formula, symmetry, method, result
La6As2SbBiP2, C2/m, r²SCAN, cell volume V (24 atoms) 752.0 Å³
Cs4SnGeICl11, Cm, PBEsol, cell volume V (36 atoms) 1138 Å³; volume per atom 31.61 Å³
tetragonal NbIr, P4/mmm, PBEsol, cell volume V 31.09 Å³; number of formula units Z 1
tetragonal Ni5Au2Sn, I4/mmm, HSE06, conventional cell volume 212.2 Å³; number of atoms in the cell 16
simple cubic Sn, -, r²SCAN, volume of the conventional unit cell (1 atom) 28.62 Å³
Ac2B4O9, P-1, r²SCAN, unit cell volume (Z = 2) 330.9 Å³
hexagonal LaBr3, -, PBE+D3(BJ), volume of the unit cell 244.6 Å³; number of atoms in the cell 8
rocksalt NaF, Fm-3m, PBEsol, volume of the unit cell 99.41 Å³; number of formula units Z 4